Crystal & Space group & System & Functional & Work function [eV] \\
\hline
(001)-oriented tetragonal Mg$_{2}$Ni$_{2}$H$_{5}$ surface & P4/mmm, tetragonal & spin-restricted & GGA-PBEsol & 3.47 \\